Crystal, Space group, Method, Result
RbCu2UBr8, P-1, r²SCAN+U, energy above the hull (EAH) 78 meV per atom; total density of states (TDOS) at EF 0.29 per eV per atom; bare Sommerfeld coefficient 8.3 mJ/(mol K²); mass per unit volume 4.31 g cm⁻³; density of states at the Fermi level with spin-orbit coupling 0.29 per eV per atom
PbNb2O6, Pbcn, "PBEsol, harmonic", edge ratio ν_high/ν_low of the lowest-frequency vibrational band gap calculated with PBEsol (1 if no gap opens) 1.02; PBEsol zero-point energy 61.9 meV per atom; vibrational entropy at 298 K (PBEsol) 207.9 J/(mol K)
In4Ge, C2/m, r2SCAN, cohesive energy (E_coh) 2.58 eV/atom; total density of states (TDOS) at EF 0.38 per eV per atom; bare Sommerfeld coefficient 4.45 mJ/(mol K²); mass per unit volume 7.01 g cm⁻³
CoAgAl, P3m1, PBEsol+DMFT, Sommerfeld coefficient γ 33.90 mJ/(mol K²)
Y4SiAsSe2, P2/m, r2SCAN, energy above the hull (EAH) 2 meV per atom; cohesive energy (E_coh) 5.41 eV/atom; total density of states (TDOS) at EF 0.22 per eV per atom; bare Sommerfeld coefficient 4.16 mJ/(mol K²); mass per unit volume 5.19 g cm⁻³
ReNCl4, I4, r²SCAN+rVV10, molar heat capacity at constant volume at 50 K 42.6 J/(mol K); molar heat capacity at constant volume at 100 K 78.0 J/(mol K); molar heat capacity at constant volume at 200 K 114.6 J/(mol K); molar heat capacity at constant volume at 298 K 128.4 J/(mol K); molar heat capacity at constant volume at 600 K 142.2 J/(mol K); molar heat capacity at constant volume at 1000 K 147.0 J/(mol K)
MoPt3, P6_3/mmc, PBEsol+DMFT, Sommerfeld coefficient γ 8.120 mJ/(mol K²)
TaMoCN, Pmn21, PBEsol+DMFT, Sommerfeld coefficient γ 4.504 mJ/(mol K²)
Ti2FeZn3, R-3m, PBEsol+DMFT, Sommerfeld coefficient γ 22.056 mJ/(mol K²)
NbPdB, Cmcm, r2SCAN, energy above the hull (EAH) 0.0 meV per atom; cohesive energy (E_coh) 6.23 eV/atom; total density of states (TDOS) at EF 0.45 per eV per atom; bare Sommerfeld coefficient 3.15 mJ/(mol K²); mass per unit volume 9.32 g cm⁻³
Cs2AgCaBr6, P4/mmm, r²SCAN+rVV10, energy above the hull (EAH) 36 meV per atom; cohesive energy (E_coh) 3.23 eV/atom; total density of states (TDOS) at EF 0.34 per eV per atom; bare Sommerfeld coefficient 8.0 mJ/(mol K²); mass per unit volume 4.40 g cm⁻³
thomsenolite (NaCaAlF6·H2O), -, r2SCAN, vibrational contribution to the entropy at 50 K 11 J/(mol K); vibrational contribution to the entropy at 100 K 53 J/(mol K); vibrational contribution to the entropy at 200 K 146 J/(mol K); vibrational contribution to the entropy at 298 K 227 J/(mol K); vibrational contribution to the entropy at 600 K 396 J/(mol K); vibrational contribution to the entropy at 1000 K 533 J/(mol K)